We ran phonons alone in r²SCAN, at 300 K on Sc11Rh4Al9 (space group Cmmm) and found that its electronic mean free path ℓ at T = 300 K calculated with r²SCAN is 6.2 nm.

When Ho$_{3}$Sr$_{2}$Se$_{6}$ (space group C2/m) is calculated with phonons alone in r²SCAN, at 300 K, the electronic mean free path ℓ at T = 300 K calculated with r²SCAN is 10.3 nm.